First-principles data

monoclinic FeNbTe₃ [P2₁/m], start: HSE06
functional: G₀W₀@HSE06
splitting between majority- and minority-spin conduction band edges in HSE06-based G0W0: 0.00 eV
valence band edge spin splitting (HSE06+G0W0): 0.00 eV